Computed values

Experiment gives LiBr (Fm-3m) a band gap of 7.6 eV (NaCl structure). HSE06@PBE predicts that rocksalt LiBr has a theoretical minimum direct band gap of 6.294 eV.